Crystal & Space group & Method & Remark & Result \\
\hline
NaTl$_{2}$AcBr$_{6}$ & P2$_{1}$/c, no. 14 & r2SCAN+rVV10 & - & energy above hull 61 meV/atom; cohesive energy 3.50 eV/atom; density 5.48 g/cm³; formation energy with spin-orbit coupling -1.608 eV/atom \\
K$_{3}$PbMg$_{2}$Cl$_{9}$ & P$\bar{3}$m1, no. 164 & r2SCAN+rVV10 & - & energy above hull 69 meV/atom; cohesive energy 3.48 eV/atom; density 2.77 g/cm³; formation energy with spin-orbit coupling -2.041 eV/atom \\
CaAuP & Pnma & r²SCAN & - & energy above hull 104 meV/atom; cohesive energy 3.87 eV/atom; density 6.47 g/cm³; formation energy with spin-orbit coupling -0.910 eV/atom \\
SrAg$_{2}$GeSe$_{2}$S$_{2}$ & C2, no. 5 & r²SCAN & - & energy above hull 8 meV/atom; cohesive energy 3.63 eV/atom; density 5.13 g/cm³ \\
PmLuSe$_{3}$ & Cmcm, no. 63 & r2SCAN+rVV10 & 4f levels left out & energy above hull 0.0 meV/atom; density 7.26 g/cm³ \\
SrCu2F6 & C2/m & r2SCAN+U & - & energy above hull 32 meV/atom; density 4.26 g/cm³ \\
RaCrP$_{2}$O$_{7}$ & P$\bar{1}$, no. 2 & r2SCAN+U & - & energy above hull 0.0 meV/atom; density 4.94 g/cm³; formation energy with spin-orbit coupling -2.724 eV/atom \\
Zr$_{2}$ON$_{2}$ & P1, no. 1 & r²SCAN & - & energy above hull 0.0 meV/atom; cohesive energy 7.16 eV/atom; density 5.76 g/cm³ \\
BaPt4As6 & C2/c & r²SCAN & - & energy above hull 0.0 meV/atom; cohesive energy 4.59 eV/atom; density 10.25 g/cm³; formation energy with spin-orbit coupling -0.756 eV/atom \\
CsP$_{2}$AtO$_{8}$ & C2/m, no. 12 & r²SCAN & - & energy above hull 0.0 meV/atom; density 4.30 g/cm³; formation energy with spin-orbit coupling -1.755 eV/atom \\
RbMgBrCl$_{2}$ & P4/mmm, no. 123 & r2SCAN+rVV10 & - & energy above hull 17 meV/atom; cohesive energy 3.49 eV/atom; density 3.29 g/cm³ \\
C4H2O3 & P212121 & r2SCAN+rVV10 & - & energy above hull 284 meV/atom; cohesive energy 5.43 eV/atom; density 1.67 g/cm³ \\